First-principles data

At the PBEsol, harmonic level, Cs2Sr2BiAs [P4mm, #99] (element: Sr) shows a lowest ω_opt(Γ) (PBEsol, negative if imaginary) of 26 cm⁻¹, a PBEsol maximum zone-center phonon frequency without the nonanalytic term of 141 cm⁻¹, a PBEsol frequency of the softest cell-doubling mode (negative values denote imaginary modes) of 12 cm⁻¹, a most negative phonon frequency (PBEsol, 0 if no imaginary modes) of 0 cm⁻¹, a PBEsol highest phonon frequency ω_max of 155 cm⁻¹ and an average phonon frequency (PBEsol) of 76 cm⁻¹.